Calculated properties

Compound & Space group & Theory & Layer strain when freed [%] & Layer spacing in the crystal [Å] & Shortest contact between layers [Å] \\
\hline
BaPV & #129 & r2SCAN+rVV10 & 0.0 & 10.65 & 5.14 \\
BrF$_2$Y & #166 & r2SCAN+rVV10 & 0.0 & 10.43 & 3.89 \\